Q: What does HSE06 give for the Sr-vacancy pair ($\mathrm{Sr_{Hf}}$–$\mathrm{Vac_{O}}$) in monoclinic HfO$_2$ (P2$_1$/c, No. 14) (remark: shallow levels aren't counted)?
A: The q$_{min}$ (most negative stable charge) is -2 e.

Q: What does HSE06 give for the Ge-N pair ($\mathrm{Ge_{Al}}$–$\mathrm{N_{O}}$) in alpha-Al$_2$O$_3$ (R-3c, No. 167) (remark: shallow levels aren't counted)?
A: The q$_{min}$ (most negative stable charge) is -2 e.